- HoScRe3Os in P6_3mc: DFT (r2SCAN) (remark: 4f moments left out) total magnetic moment 0.00 μB per formula unit
- TaCo4Cu in F-43m: DFT (r2SCAN) (remark: doubtful) total magnetic moment 5.12 μB per formula unit